First-principles data

Crystal, Symmetry, Theory, Result
InAlSb2, R3m, DFT (PBEsol), volume of the unit cell (hexagonal axes) 382.5 Å³; number of atoms in the cell 12
SrRu2As2, I4/mmm, DFT (r2SCAN), unit-cell volume (10 atoms) 198.9 Å³; volume per atom 19.89 Å³